MoGe2 (Pnma), element: Ge / a learned potential, harmonic, at constant volume, on a structure that the potential relaxed and DFT didn't / harmonic heat capacity at 298 K by a learned potential: 68.7 J/(mol K)
GdIrSiH2 (P63/mmc), element: H / a learned potential, harmonic, at constant volume, on a structure that the potential relaxed and DFT didn't / harmonic heat capacity at 298 K by a learned potential: 79.0 J/(mol K)
Lu₅YCu₄ (P4/mmm, no. 123), element: Y / a learned potential, harmonic, at constant volume, on a structure that the potential relaxed and DFT didn't / harmonic heat capacity at 298 K by a learned potential: 244 J/(mol K)
LiCa₄B₃O₉ (Cc, no. 9) / a learned potential, harmonic, at constant volume, on a structure that the potential relaxed and DFT didn't / harmonic heat capacity at 298 K by a learned potential: 284 J/(mol K)
Ba7Fe2O10 (I4/mmm) / PET-OMat, harmonic, at constant volume, on a structure that the potential relaxed and DFT didn't / harmonic heat capacity at 298 K by a learned potential: 426 J/(mol K)
Na2NiIrH6 (Fm-3m), element: H / a learned potential, harmonic, at constant volume, on a structure that the potential relaxed and DFT didn't / harmonic heat capacity at 298 K by a learned potential: 135 J/(mol K)
melilite-type Sr₂MgGe₂O₇ / a learned potential, harmonic, at constant volume, on a structure that the potential relaxed and DFT didn't / harmonic heat capacity at 298 K by a learned potential: 224 J/(mol K)
SrTc2N2 (P-3m1), element: Tc / a learned potential, harmonic, at constant volume, on a structure that the potential relaxed and DFT didn't / harmonic heat capacity at 298 K by a learned potential: 99.5 J/(mol K)
Rb₄K₆Tl₅Cl₁₅ (C2/m, no. 12) / a learned potential, harmonic, at constant volume, on a structure that the potential relaxed and DFT didn't / harmonic heat capacity at 298 K by a learned potential: 732 J/(mol K)
NiGa (P6/mmm, no. 191) / a learned potential, harmonic, at constant volume, on a structure that the potential relaxed and DFT didn't / harmonic heat capacity at 298 K by a learned potential: 46.4 J/(mol K)
KTaTe₂ (P-6m2, no. 187), element: Te / a learned potential, harmonic, at constant volume, on a structure that the potential relaxed and DFT didn't / harmonic heat capacity at 298 K by a learned potential: 96.0 J/(mol K)
Ag₂BaO₂ (I4₁/amd, no. 141), element: Ba / PET-OMAD, harmonic, at constant volume, on a structure that the potential relaxed and DFT didn't / harmonic heat capacity at 298 K by a learned potential: 111.5 J/(mol K)
PuNb₂O₆ (Pmc2₁, no. 26) / PET-OMat, harmonic, at constant volume, on a structure that the potential relaxed and DFT didn't / harmonic heat capacity at 298 K by a learned potential: 183.6 J/(mol K)
ThRu2 (P63/mmc) / PET-MAD, harmonic, at constant volume, on a structure that the potential relaxed and DFT didn't / harmonic heat capacity at 298 K by a learned potential: 72.6 J/(mol K)
Zr6RuPb2 (P-62m), element: Ru / a learned potential, harmonic, at constant volume, on a structure that the potential relaxed and DFT didn't / harmonic heat capacity at 298 K by a learned potential: 216.9 J/(mol K)
CaPt₃As (P4/nmm, no. 129), element: Pt / a learned potential, harmonic, at constant volume, on a structure that the potential relaxed and DFT didn't / harmonic heat capacity at 298 K by a learned potential: 119.0 J/(mol K)
BaBe2(PO4)2 (C2/c), element: Ba / a learned potential, harmonic, at constant volume, on a structure that the potential relaxed and DFT didn't / harmonic heat capacity at 298 K by a learned potential: 194 J/(mol K)
LaIBr₂ (P2₁/m, no. 11) / a learned potential, harmonic, at constant volume, on a structure that the potential relaxed and DFT didn't / harmonic heat capacity at 298 K by a learned potential: 97.6 J/(mol K)
Sr₂NdZn₅ (Cmcm, no. 63) / a learned potential, harmonic, at constant volume, on a structure that the potential relaxed and DFT didn't / harmonic heat capacity at 298 K by a learned potential: 195.2 J/(mol K)
Th₂RuN₃ (Immm, no. 71), element: N / PET-MAD, harmonic, at constant volume, on a structure that the potential relaxed and DFT didn't / harmonic heat capacity at 298 K by a learned potential: 125.4 J/(mol K)
SmTlPb₂ (P4/mmm, no. 123), element: Sm / a learned potential, harmonic, at constant volume, on a structure that the potential relaxed and DFT didn't / harmonic heat capacity at 298 K by a learned potential: 98.8 J/(mol K)
SnRuSe (Pmn2₁, no. 31), element: Sn / a learned potential, harmonic, at constant volume, on a structure that the potential relaxed and DFT didn't / harmonic heat capacity at 298 K by a learned potential: 69.6 J/(mol K)
NaSr₃SbO₆ (R-3c, no. 167), element: Sb / a learned potential, harmonic, at constant volume, on a structure that the potential relaxed and DFT didn't / harmonic heat capacity at 298 K by a learned potential: 224 J/(mol K)
Sc₃Mg₃RhPd₂ (P-62m, no. 189) / a learned potential, harmonic, at constant volume, on a structure that the potential relaxed and DFT didn't / harmonic heat capacity at 298 K by a learned potential: 209.7 J/(mol K)